First-principles data

1. Pb2ZrSnO6 in P4/mmm, #123: SevenNet-l3i5 (machine-learned potential) unit cell volume (10 atoms) 144.9 Å³
2. Heusler YPd2In: PBEsol unit cell volume 299.6 Å³, number of formula units Z 4
3. BiSbTe3 in C2/m: PBE+D3(BJ) volume of the conventional unit cell (Z = 4) 650.6 Å³
4. Zn2CuAl in Cmmm: PBEsol volume of the conventional unit cell (Z = 2) 109.5 Å³